crystal & symmetry & functional & result \\
\hline
HfZrTiN3 & P2_1/m, no. 11 & PET-MAD-S 1.6 (machine-learned potential) & unit cell volume (Z = 2) 133.6 Å³; volume per atom 11.13 Å³ \\
Ca2MgAl3 & R-3m, no. 166 & PET-MAD-S 1.6 (machine-learned potential) & unit cell volume (hexagonal axes) 411.0 Å³; number of atoms in the cell 18; volume per atom 22.84 Å³ \\